First-principles data

1. tetragonal Mn<sub>4</sub>Rh<sub>5</sub>Zn (space group P4/mmm, no. 123): DFT-r2SCAN density of states at the Fermi energy 0.71 per eV per atom
2. trigonal ordered Ga<sub>0.375</sub>Al<sub>0.625</sub>P (space group P3m1, no. 156): DFT-HSE06 calculated bandgap 2.3 eV
3. PtTl (space group P63/mmc), (11-20) surface: DFT-r2SCAN WF 4.5 eV
4. monoclinic Ca<sub>2</sub>Zn<sub>2</sub>Ga (space group C2/m, no. 12): DFT-r2SCAN (remark: metallic, and in good metals electrons carry most of the heat) ratio of bulk modulus to shear modulus 1.67, longitudinal elastic wave velocity (v<sub>l</sub>) 4.47 km/s, transverse sound velocity 2.58 km/s, Debye-averaged speed of sound 2.86 km/s, Debye temperature (Θ<sub>D</sub>) 300 K, amorphous limit of the lattice thermal conductivity 0.66 W/(m·K)
5. monoclinic CaPtInGa (space group C2/m, no. 12): DFT-r2SCAN absorptive part of the interband relative permittivity at 3 eV 12, absorptive part of the interband relative permittivity at 5 eV 5.1
6. Ag3SbTe4 (space group C2/m): PET-MAD-S 1.6 (machine-learned potential) (remark: without LO-TO splitting) highest-frequency Γ mode without LO–TO splitting 160 1/cm
7. BaTiSe3 (space group C2221): r²SCAN+rVV10 unsigned quadrupole coupling constant (QCC) of Ti 16.2 MHz, highest pure quadrupole resonance frequency of titanium 3.41 MHz
8. monoclinic Sb<sub>2</sub>O<sub>5</sub> (space group C2/c, no. 15): DFT-r2SCAN (remark: without LO-TO splitting) highest-frequency Γ mode without LO–TO splitting 862 1/cm
9. tetragonal Pa<sub>3</sub>N<sub>4</sub>Se (space group P4/mmm, no. 123): DFT-r2SCAN total spin moment M<sub>spin</sub> with spin–orbit coupling (SOC) 0.92 μB per formula unit
10. Os(10-11) (P6<sub>3</sub>/mmc) on TiSi(210) (Pnma), lattice match 2: r²SCAN+rVV10 ideal work of separation (W<sub>sep</sub>) 5.12 J/m², minimum distance across the interface d<sub>min</sub> 2.31 Å, CPD 0.857 eV
11. Sr2Hf3O8 (space group C2/m), O vacancy, site 4i at 0.4 0 0.54: r²SCAN with HSE06 band edges (remark: further charges may be stable) (+1/+2) thermodynamic transition level above the valence band edge 3.31 eV, (+1/+2) thermodynamic transition level below the conduction band edge 2.64 eV, (0/+1) thermodynamic transition level above the valence band edge 4.29 eV, (0/+1) thermodynamic transition level below the conduction band edge 1.66 eV
12. sinoite (Si<sub>2</sub>ON<sub>2</sub>), La-for-Si substitution (LaSi): r²SCAN with HSE06 band edges (remark: further charges may be stable) N<sub>unpaired</sub> (q = 0) 1, N<sub>unpaired</sub> (q = -1) 0.00